Computed values

We ran r2SCAN+rVV10 on Ba2ZrTe2S2 (I4/mmm) and found that its net magnetic moment is 0.00 μB/formula unit.

We ran HSE06 on HgZnF₄ (Cmmm, #65) and found that its net magnetic moment per formula unit is 0.00 μB.

We ran r2SCAN on Li₂PtAs (F4̄3m, #216) and found that its net magnetic moment is 0.00 μB/formula unit.

When SbB₃O₆ (C2, #5) is calculated with r2SCAN+rVV10, the total magnetic moment per formula unit is 0.00 μB.

When Mn₂BrF₃ (P3̄m1, #164) is calculated with r2SCAN+U+rVV10, the total magnetic moment per formula unit is 10.00 μB.

When Rb₂BaNi₂O₅ (Cmcm, #63) is calculated with r2SCAN+U, the total spin moment is 0.00 μB/formula unit.

When Zr₂Ag₂Al (I4/mmm, #139) is calculated with r2SCAN, the net magnetic moment per formula unit is 0.00 μB.

When Bi3InO6 (R-3) is calculated with r2SCAN, the net magnetic moment per formula unit is 0.00 μB.